compound, symmetry, functional, result
Pt8Cu, "I4/mmm, no. 139", GFN1-xTB (tight binding), unit cell volume 303.4 Å³; number of atoms in the cell 18
Ca3Hf2ZrSb6, "Cm, no. 8", r2SCAN, unit cell volume 684.6 Å³; number of atoms in the cell 24; volume per atom 28.53 Å³
Sn4ZnPbS2Te4, "Cm, no. 8", PET-OMat-S (machine-learned potential), cell volume (Z = 2) 771.5 Å³
Ca3Ag2Ga9, "Immm, no. 71", r2SCAN, conventional cell volume 538.7 Å³; number of atoms in the cell 28